DFT results

Crystal & Space group & Functional & Result \\
\hline
LaCo13 & Fm-3c & DFT (r2SCAN) & free-carrier plasma frequency 3.23 eV; r.m.s. Fermi speed 2.44 ×10⁵ m/s; bulk resistivity × electron mean free path 17.4 ×10⁻¹⁶ Ω m²; spin polarization P of the electric current 65 % \\
Ho5Pd2In4 & Pbam & DFT (r2SCAN) & free-carrier plasma frequency 2.87 eV; r.m.s. Fermi speed 3.52 ×10⁵ m/s; bulk resistivity × electron mean free path 23.7 ×10⁻¹⁶ Ω m²; lowest plasma frequency ω_p 1.83 eV; ω_p,max 3.99 eV; resistivity–mean free path product along the best axis 14.5 ×10⁻¹⁶ Ω m² \\
Ba2Pt6SnP & No. 12 & DFT (r2SCAN) & free-carrier plasma frequency 3.38 eV; r.m.s. Fermi speed 5.48 ×10⁵ m/s; bulk resistivity × electron mean free path 25.4 ×10⁻¹⁶ Ω m²; lowest plasma frequency ω_p 2.48 eV; ω_p,max 3.80 eV; resistivity–mean free path product along the best axis 20.3 ×10⁻¹⁶ Ω m² \\
Sc6Sb2Te3Se & C2/m & DFT (r2SCAN) & free-carrier plasma frequency 2.59 eV; r.m.s. Fermi speed 3.60 ×10⁵ m/s; bulk resistivity × electron mean free path 28.1 ×10⁻¹⁶ Ω m²; lowest plasma frequency ω_p 2.03 eV; ω_p,max 3.18 eV; resistivity–mean free path product along the best axis 19.5 ×10⁻¹⁶ Ω m² \\
Sr6GaN & No. 12 & r2SCAN+rVV10 & free-carrier plasma frequency 2.04 eV; r.m.s. Fermi speed 3.07 ×10⁵ m/s; bulk resistivity × electron mean free path 38.7 ×10⁻¹⁶ Ω m²; lowest plasma frequency ω_p 1.53 eV; ω_p,max 2.34 eV; resistivity–mean free path product along the best axis 31.5 ×10⁻¹⁶ Ω m² \\
YNi4Pt8 & No. 139 & DFT (r2SCAN) & free-carrier plasma frequency 3.99 eV; r.m.s. Fermi speed 3.14 ×10⁵ m/s; bulk resistivity × electron mean free path 12.2 ×10⁻¹⁶ Ω m²; lowest plasma frequency ω_p 3.74 eV; ω_p,max 4.45 eV; resistivity–mean free path product along the best axis 9.47 ×10⁻¹⁶ Ω m² \\
BaCo2Ga3 & Cmcm & DFT (r2SCAN) & free-carrier plasma frequency 1.76 eV; r.m.s. Fermi speed 2.04 ×10⁵ m/s; bulk resistivity × electron mean free path 35.8 ×10⁻¹⁶ Ω m²; lowest plasma frequency ω_p 1.31 eV; ω_p,max 2.09 eV; resistivity–mean free path product along the best axis 26.4 ×10⁻¹⁶ Ω m² \\
Ti4Ni3Zn2 & C2/m & DFT (r2SCAN) & free-carrier plasma frequency 2.79 eV; r.m.s. Fermi speed 2.25 ×10⁵ m/s; bulk resistivity × electron mean free path 15.7 ×10⁻¹⁶ Ω m²; lowest plasma frequency ω_p 2.42 eV; ω_p,max 3.20 eV; resistivity–mean free path product along the best axis 12.7 ×10⁻¹⁶ Ω m² \\
Zr2TiSe4 & No. 12 & DFT (r2SCAN) & free-carrier plasma frequency 2.46 eV; r.m.s. Fermi speed 3.74 ×10⁵ m/s; bulk resistivity × electron mean free path 31.5 ×10⁻¹⁶ Ω m²; lowest plasma frequency ω_p 1.78 eV; ω_p,max 2.76 eV; resistivity–mean free path product along the best axis 24.9 ×10⁻¹⁶ Ω m² \\
Fe7Ir & No. 123 & DFT (r2SCAN) & free-carrier plasma frequency 5.11 eV; r.m.s. Fermi speed 4.33 ×10⁵ m/s; bulk resistivity × electron mean free path 10.5 ×10⁻¹⁶ Ω m²; lowest plasma frequency ω_p 5.04 eV; ω_p,max 5.26 eV; resistivity–mean free path product along the best axis 10.3 ×10⁻¹⁶ Ω m² \\
Ni12InSb3 & P4/mmm & DFT (r2SCAN) & free-carrier plasma frequency 2.70 eV; r.m.s. Fermi speed 2.53 ×10⁵ m/s; bulk resistivity × electron mean free path 18.6 ×10⁻¹⁶ Ω m²; lowest plasma frequency ω_p 2.08 eV; ω_p,max 2.96 eV; resistivity–mean free path product along the best axis 15.4 ×10⁻¹⁶ Ω m² \\
Ce2Pt4BeSi3 & P-4m2 & DFT (r2SCAN) & free-carrier plasma frequency 2.93 eV; r.m.s. Fermi speed 2.87 ×10⁵ m/s; bulk resistivity × electron mean free path 18.4 ×10⁻¹⁶ Ω m²; lowest plasma frequency ω_p 1.40 eV; ω_p,max 3.45 eV; resistivity–mean free path product along the best axis 13.7 ×10⁻¹⁶ Ω m² \\